Calculated properties

compound & space group & theory & real part of the refractive index at 589 nm with the electric field 6° off the a axis & n (E ∥ b, λ = 589 nm) & refractive index n for 589 nm light polarised almost normal to the a–b plane \\
\hline
TiAs$_{2}$O$_{7}$ & C2/c & r2SCAN shifted to the HSE06 gap & 1.92 & 1.96 & 2.01 \\